Simulation summary

| Compound | Functional | Remark | ν_LO(Γ) [1/cm] |
|---|---|---|---|
| spinel Fe2ZnO4 | BLYP | the highest of several | 462 |
| zircon-type TmPO4 | DFT-HSE06 | the highest of several in any direction | 1211 |